DFT results

With r2SCAN shifted to the HSE06 gap, we obtain for triclinic SrGe2O5 [P-1, triclinic] an onset of direct absorption at 1 per μm of 4.80 eV, a calculated onset above band gap of 0.46 eV, an onset of direct absorption at 10 per μm of 5.65 eV, a direct absorption at 589 nm of 0.00 per μm and an efficiency of an ideal solar cell 0.5 μm thick by direct absorption of 0.0 %.
Calculations on orthorhombic FePdPt14 [Amm2, orthorhombic] with HSE06 yield a calculated band gap of 0.00 eV.
With HSE06, we obtain for triclinic C6H12N2O7Te [P-1, triclinic] a calculated band gap of 4.24 eV.
Calculations on the (0001) surface plane of hexagonal LaPd2Ga3 [P6/mmm, hexagonal] (terminated by a half layer of Ga, with LaPd2 beneath) with r2SCAN yield a work function of 4.54 eV.
With MACE-MPA-0 (machine-learned potential), we obtain for orthorhombic CoMo11 [Immm, orthorhombic] a formation energy of 0.07 eV per atom.
With r2SCAN+rVV10, we obtain for trigonal Cu7Pd2Te12 [P-31m, trigonal] a density of 7.83 g/cm³, an energy above competing phases of 69 meV/atom, a cohesive energy of 3.31 eV/atom and a states at Fermi level of 0.56 per eV per atom.
Calculations on tetragonal HfZr2Cu [P4/mmm, tetragonal] (+1.6% biaxial (001) strain at constant perpendicular cell length) with HSE06 yield a calculated band gap of 0.00 eV.
Calculations on tetragonal Sc4TiIr5 [P4/mmm, tetragonal] with PBEsol yield a calculated band gap of 0.00 eV.
Calculations on orthorhombic K2MnTe2 [Ibam, orthorhombic] (at T = 300 K) with r2SCAN+rVV10 yield a median speed (heat carriers along the best direction) of 1.3 km/s and a median lifetime (heat carriers along the best direction) of 9.2 ps.
With r2SCAN+rVV10, we obtain for monoclinic Rb2CeBiSe4 [P2/m, monoclinic] an energy above hull of 0.0 meV/atom, a cohesive energy of 3.89 eV/atom and a density of 5.38 g/cm³.
Calculations on the (0001) surface plane of hexagonal CaNiAl9 [P63/mmc, hexagonal] (terminated by 3 Al, with 3 Al beneath) with r2SCAN yield a work function of 4.30 eV.
With r2SCAN with HSE06 band edges, we obtain for Si vacancy in beta-Ca2SiO4 [P21/c] (remark: further charges may be stable) a zero phonon line (electron capture at charge -3) of 3.39 eV, a relaxation energy (electron capture at charge -3) of 1.50 eV, a mean phonon energy (electron capture at charge -3) of 53 meV, a lower bound on the Huang Rhys factor (electron capture at charge -3) of 28.1, a classical barrier to nonradiative capture (electron capture at charge -3) of 0.60 eV and an emission peak if radiative (electron capture at charge -3) of 1.89 eV.